Calculated properties

SrLaCuGaO5 (Cc) / r²SCAN+U / largest spin magnetic moment in an atom-centered sphere: 0.60 μB / splitting between spin-up and spin-down bands averaged over the top 1 eV of filled states: 0.009 eV / average spin splitting within 1 eV above the conduction band minimum: 0.001 eV / energy difference E_non-AM − E_AM between the most stable non-altermagnetic and altermagnetic orders: 0.1 meV per magnetic atom
trigonal BaLaPt2Zn2 (10-10) (P-3m1), PtZn-terminated, with BaLa beneath / r2SCAN / E_surf: 0.9 J/m2
orthorhombic Hf3Ni4Si4 (Immm), substitutional Y impurity at the Hf site (6-fold site), 1 in 9 / PBEsol / energy of substitution: 0.0 eV
Ba2SrNiO4 (C2/c) / PBEsol+SOC / calculated band-gap energy: 0.5 eV
LiTaMnH6 (F-43m) / r2SCAN / atomic volume: 6 Å³/atom
orthorhombic HTeO3 (Pna21), O vacancy, site 4a at 0.15 0.84 0.22 / r²SCAN+rVV10 with HSE06 band edges (remark: further charges may be stable) / (+2/+1) CTL above the VBM: 0.61 eV / (+2/+1) CTL below the CBM: 3.35 eV / (+1/0) CTL above the VBM: 0.62 eV / (+1/0) CTL below the CBM: 3.34 eV
C2H8Br3CuNO (P-1), (011) surface, ending in Cu over OH / r²SCAN+rVV10 / E_surf: 0.3 J/m2
monoclinic Cm2(CN2)3 (C2/m) / r2SCAN / calculated band-gap energy: 2.9 eV